DFT results

DyAl2Ge2 (P-3m1, no. 164) by r2SCAN meta-GGA → unit cell volume (Z = 1) 102.7 Å³, volume per atom 20.54 Å³
B2NP (P-3m1, no. 164) by r2SCAN meta-GGA → cell volume (4 atoms) 30.99 Å³, volume per atom 7.747 Å³
CsInSe2 (C2/c) by r2SCAN+rVV10 → conventional cell volume (64 atoms) 2254 Å³
Bi2O3 (Pnma, no. 62) by r2SCAN+D4 → cell volume V (Z = 4) 337.8 Å³
NiS (Fm-3m, no. 225) by DFT-LDA → unit cell volume (8 atoms) 97.42 Å³
Fe3B (Cmcm) by r2SCAN meta-GGA → unit cell volume 158.6 Å³, number of formula units Z 4
SrCuFeO3 (P2/m, no. 10) by DFT (PBEsol) → cell volume V 164.3 Å³, number of atoms in the cell 12
Fe2Ni (P-3m1, no. 164) by EAM (force field) → conventional cell volume (Z = 1) 32.83 Å³
Ru6Al5Sn (Cmmm, no. 65) by DFT (PBEsol) → unit cell volume 328.9 Å³, number of formula units Z 2
Y2Sc3In3N8 (Pmm2, no. 25) by DFT (PBE) → cell volume 206.6 Å³, number of formula units Z 1, volume per atom 12.91 Å³
NaFeO6Br (P312) by DFT (PBEsol) → unit cell volume 106.2 Å³, number of atoms in the cell 9
Hf2TiS6 (P-3m1, no. 164) by HSE06+D3(BJ) → cell volume 181.3 Å³, number of atoms in the cell 9
HfTi7C (P3m1, no. 156) by r2SCAN meta-GGA → cell volume 150.6 Å³, number of formula units Z 1, volume per atom 16.73 Å³
CsLuF4 (P4/nmm) by r2SCAN meta-GGA → unit cell volume (24 atoms) 477.1 Å³
orthorhombic LaInO3 by r2SCAN0 → volume of the conventional unit cell (Z = 4) 276.4 Å³
La2SbI2 (P-3m1, no. 164) by rev-vdW-DF2 → conventional cell volume 194.5 Å³, number of formula units Z 1
Sr2Au2InAg (P1) by r2SCAN meta-GGA → cell volume V 155.2 Å³, number of formula units Z 1
Yb2Ru3RhSi4 (P-4m2) by r2SCAN meta-GGA → cell volume 164.6 Å³, number of formula units Z 1
EuRhAs (Pnma, no. 62) by r2SCAN meta-GGA → unit cell volume 237.5 Å³, number of atoms in the cell 12
Sn2ZrTiO6 (P4/mmm) by SevenNet-0 (machine-learned potential) → unit cell volume 136.4 Å³, number of atoms in the cell 10, volume per atom 13.64 Å³
Sn4SSe3 (Pmmm, no. 47) by DFT (PBEsol) → volume of the unit cell 205.5 Å³, number of formula units Z 1, volume per atom 25.69 Å³
W2Ru7Pt (P3m1, no. 156) by r2SCAN meta-GGA → conventional cell volume (Z = 1) 142.2 Å³, volume per atom 14.22 Å³
rock-salt PbTe (Fm-3m) by DFT (PBE) → unit cell volume 282.6 Å³, number of atoms in the cell 8
NaBe2H5 (P321, no. 150) by r2SCAN meta-GGA → unit cell volume (8 atoms) 75.52 Å³